Computed values

m-ZrO$_2$, pair made of a carbon atom occupying an oxygen lattice site and a chlorine atom occupying an oxygen lattice site
functional: HSE
remark: a level of C_O–Cl_O may be missing
E$_{bind}$ (C$_{O}$ (q = +3) + Cl$_{O}$ (q = +1) → (C$_{O}$–Cl$_{O}$) (q = +4), energy cost of separating the pair): -0.08 eV
E$_{bind}$ (C$_{O}$ (q = +2) + Cl$_{O}$ (q = +1) → (C$_{O}$–Cl$_{O}$) (q = +3), energy cost of separating the pair): 0.35 eV
E$_{bind}$ (C$_{O}$ (q = -2) + Cl$_{O}$ (q = +1) → (C$_{O}$–Cl$_{O}$) (q = -1), energy cost of separating the pair): 0.66 eV
E$_{bind}$ (C$_{O}$ (q = -2) + Cl$_{O}$ (q = 0) → (C$_{O}$–Cl$_{O}$) (q = -2), energy cost of separating the pair): 0.36 eV